Calculated properties

alpha-cristobalite-like CO2 [P41212] / r2SCAN meta-GGA / conventional cell volume 89.91 Å³ / number of formula units Z 4